Calculated properties

Sc$_2$InYN$_4$ (C2/m) | PET-OMAD-S+D3(BJ) (machine-learned potential) | formation energy -1.6 eV/atom